DFT results

formula	space group	theory	result
trigonal Sn6Ge5Si5	No. 156	r2SCAN	conventional cell volume 419.6 Å³; number of atoms in the cell 16; volume per atom 26.22 Å³
pyrochlore Lu2V2O7	No. 227	HSE06	conventional cell volume (Z = 8) 968.0 Å³
rhombohedral NbSiC2	No. 160	PBEsol	conventional cell volume (hexagonal axes) 145.7 Å³; number of atoms in the cell 12
tetragonal Pb3O2(OH)2	No. 114	r2SCAN+rVV10	conventional cell volume (36 atoms) 585.0 Å³
trigonal ScAlN2	No. 156	PET-MAD-S 1.6+D3(BJ) (machine-learned potential)	conventional cell volume 49.00 Å³; number of formula units Z 1
monoclinic In6GaSn2	No. 12	PBEsol	conventional cell volume 449.2 Å³; number of formula units Z 2
hexagonal SrAu3Ga2	No. 191	HSE06	conventional cell volume (6 atoms) 124.8 Å³; volume per atom 20.80 Å³
tetragonal PdNi2Sn	No. 123	AM05	conventional cell volume 54.66 Å³; number of formula units Z 1
orthorhombic Bi4Se3S3	No. 26	r2SCAN+rVV10	conventional cell volume 531.8 Å³; number of atoms in the cell 20
half-Heusler HfIrAs	No. 216	PET-OMAD-S (machine-learned potential)	conventional cell volume (12 atoms) 224.5 Å³
monoclinic Mg4ZnCdS6	No. 12	vdW-DF2	conventional cell volume 462.4 Å³; number of formula units Z 2; volume per atom 19.27 Å³
orthorhombic Ti5NbNi6	No. 71	r2SCAN+rVV10	conventional cell volume (Z = 2) 318.4 Å³
Ba5TiN4F2	Amm2	r2SCAN	conventional cell volume (Z = 2) 505.7 Å³; volume per atom 21.07 Å³
rhombohedral MnPSe3	No. 148	LDA	conventional cell volume (hexagonal axes, 30 atoms) 579.9 Å³
Mo2Ru4CuAl	R-3m	HSE06	conventional cell volume (hexagonal axes, Z = 3) 327.9 Å³
Pb4H6Cl10Si4	P-1	r2SCAN+D3(BJ)	conventional cell volume (Z = 1) 614.6 Å³
hexagonal CeNiMg	No. 189	r2SCAN	conventional cell volume 182.1 Å³; number of formula units Z 3
tetragonal Nb7Si	No. 139	PBEsol	conventional cell volume 270.8 Å³; number of atoms in the cell 16
Mn5O8	C2/m	r2SCAN	conventional cell volume 267.8 Å³; number of atoms in the cell 26
rhombohedral Bi2ScAlO6	No. 146	TM	conventional cell volume (hexagonal axes) 368.7 Å³; number of formula units Z 3
monoclinic NiSiAs	No. 14	r2SCAN	conventional cell volume (Z = 4) 176.5 Å³
rhombohedral Cr2(PO4)3	No. 148	r2SCAN+U	conventional cell volume (hexagonal axes) 1254 Å³; number of atoms in the cell 102
tetragonal WCo2Al	No. 123	PBE	conventional cell volume (Z = 1) 49.32 Å³; volume per atom 12.33 Å³
tetragonal HfAg	No. 129	AM05	conventional cell volume 75.08 Å³; number of atoms in the cell 4